DFT results

* Ba2Au4Zn3Ga in P-4m2: PBEsol near-Fermi-level density of states (DOS, window half-width ≈ 0.4 eV) 0.476 states/eV per atom
* KNb3O8 in Cmcm, temperature: 600 K: r2SCAN 50% thermal conductivity accumulation frequency 81 cm^-1, 90% thermal conductivity accumulation frequency 586 cm^-1